## Ba6AsP2S [P21/c]
r2SCAN+rVV10 results
mean Bader basin volume (Ba): 34.2 Å³
mean Bader basin volume (As): 45.4 Å³
mean Bader basin volume (P): 48.1 Å³
mean Bader basin volume (S): 36.2 Å³

## ScCo4Sn2Ge4 [I-42m]
DFT (r2SCAN) results
mean Bader basin volume (Sc): 12.1 Å³
mean Bader basin volume (Co): 13.0 Å³
mean Bader basin volume (Sn): 19.9 Å³
mean Bader basin volume (Ge): 17.7 Å³

## strontium calcium fluoride SrCaF₄ [I4₁/amd]
DFT (r2SCAN) results
mean Bader basin volume (Sr): 15.9 Å³
mean Bader basin volume (Ca): 11.7 Å³
mean Bader basin volume (F): 15.2 Å³

## Mg₂ZrRh₄Ga intermetallic [P4/mmm]
DFT (r2SCAN) results
mean Bader basin volume (Mg): 5.0 Å³
mean Bader basin volume (Zr): 12.6 Å³
mean Bader basin volume (Rh): 21.1 Å³
mean Bader basin volume (Ga): 12.8 Å³

## La6SnSb2Te3 [C2/m]
r2SCAN+rVV10 results
mean Bader basin volume (La): 24.8 Å³
mean Bader basin volume (Sn): 44.6 Å³
mean Bader basin volume (Sb): 44.4 Å³
mean Bader basin volume (Te): 44.1 Å³

## Sr₂Rh₂Zn₃ intermetallic [C2/m]
DFT (r2SCAN) results
mean Bader basin volume (Sr): 20.2 Å³
mean Bader basin volume (Rh): 24.9 Å³
mean Bader basin volume (Zn): 19.1 Å³

## niobium vanadium antimonide NbV₅Sb₂ [P-4m2]
DFT (r2SCAN) results
mean Bader basin volume (Nb): 16.1 Å³
mean Bader basin volume (V): 12.4 Å³
mean Bader basin volume (Sb): 22.7 Å³

## strontium copper zirconium sulfide Sr₂Cu₂ZrS₅ [C2/m]
DFT (r2SCAN) results
mean Bader basin volume (Sr): 18.4 Å³
mean Bader basin volume (Cu): 12.8 Å³
mean Bader basin volume (Zr): 12.7 Å³
mean Bader basin volume (S): 26.4 Å³

## BaCuGe2 [R-3m]
DFT (r2SCAN) results
mean Bader basin volume (Ba): 28.1 Å³
mean Bader basin volume (Cu): 16.6 Å³
mean Bader basin volume (Ge): 23.4 Å³

## NiRhPt₂ intermetallic [Cmmm]
DFT (r2SCAN) results
mean Bader basin volume (Ni): 10.2 Å³
mean Bader basin volume (Rh): 13.5 Å³
mean Bader basin volume (Pt): 16.1 Å³

## Ni3TeO6 [P21/c]
r2SCAN+U results
mean Bader basin volume (Ni): 9.2 Å³
mean Bader basin volume (Te): 8.4 Å³
mean Bader basin volume (O): 11.2 Å³

## Tl4USe4 [C2/m]
r2SCAN+rVV10 results
mean Bader basin volume (Tl): 31.3 Å³
mean Bader basin volume (U): 21.1 Å³
mean Bader basin volume (Se): 31.7 Å³

## yttrium iridium copper silicide Y₂Ir₄CuSi₃ [P-4m2]
DFT (r2SCAN) results
mean Bader basin volume (Y): 14.3 Å³
mean Bader basin volume (Ir): 23.4 Å³
mean Bader basin volume (Cu): 12.0 Å³
mean Bader basin volume (Si): 10.5 Å³

## palladium antimonide Pd₃Sb [I4/mmm]
DFT (r2SCAN) results
mean Bader basin volume (Pd): 15.9 Å³
mean Bader basin volume (Sb): 17.4 Å³

## Mg₄PdPt₃ intermetallic [R-3m]
DFT (r2SCAN) results
mean Bader basin volume (Mg): 5.1 Å³
mean Bader basin volume (Pd): 22.8 Å³
mean Bader basin volume (Pt): 26.8 Å³

## Cs₆Si₂OS₆ [P2₁/c]
r2SCAN+rVV10 results
mean Bader basin volume (Cs): 37.8 Å³
mean Bader basin volume (Si): 4.9 Å³
mean Bader basin volume (O): 16.7 Å³
mean Bader basin volume (S): 36.9 Å³

## C₂₀H₂₀N₂NiO₁₀ [P-1]
r2SCAN+rVV10 results
mean Bader basin volume (N): 12.7 Å³
mean Bader basin volume (H): 4.2 Å³
mean Bader basin volume (Ni): 8.9 Å³
mean Bader basin volume (C): 9.3 Å³
mean Bader basin volume (O): 16.6 Å³

## Mg3Au2Bi [P4/mmm]
DFT (r2SCAN) results
mean Bader basin volume (Mg): 6.6 Å³
mean Bader basin volume (Au): 32.3 Å³
mean Bader basin volume (Bi): 39.2 Å³

## pyrochlore Pr₂Ir₂O₇
DFT (r2SCAN) results
mean Bader basin volume (Pr): 16.3 Å³
mean Bader basin volume (Ir): 12.9 Å³
mean Bader basin volume (O): 12.0 Å³

## Mg2CoWO6 [P21/c]
r2SCAN+U results
mean Bader basin volume (Mg): 4.9 Å³
mean Bader basin volume (Co): 9.2 Å³
mean Bader basin volume (W): 8.4 Å³
mean Bader basin volume (O): 12.6 Å³

## C₆H₅Cl₃KNO₅Ru [P-1]
r2SCAN+rVV10 results
mean Bader basin volume (Cl): 31.3 Å³

## KU(PO₄)₂ [R-3]
r2SCAN+U results
mean Bader basin volume (K): 22.4 Å³
mean Bader basin volume (U): 15.4 Å³
mean Bader basin volume (P): 3.0 Å³
mean Bader basin volume (O): 17.4 Å³

## SrGeSeO₆ [P312]
DFT (r2SCAN) results
mean Bader basin volume (Sr): 17.5 Å³
mean Bader basin volume (Ge): 6.1 Å³
mean Bader basin volume (Se): 6.3 Å³
mean Bader basin volume (O): 13.9 Å³

## cesium rubidium hydride CsRb₅H₆ [C2/m]
r2SCAN+rVV10 results
mean Bader basin volume (Cs): 41.8 Å³
mean Bader basin volume (Rb): 31.9 Å³
mean Bader basin volume (H): 20.7 Å³